DFT results

MgSnN2 [R-3m] by PBE → cell volume (hexagonal axes, 12 atoms) 137.9 Å³
CoCuAl12 [R-3] by PBEsol → cell volume (hexagonal axes, Z = 3) 630.6 Å³
neodymium copper oxide [I4/mmm] by PBEsol → cell volume (14 atoms) 177.9 Å³, volume per atom 12.71 Å³
BaIr2As2 [I4/mmm] by r2SCAN → cell volume 215.0 Å³, number of formula units Z 2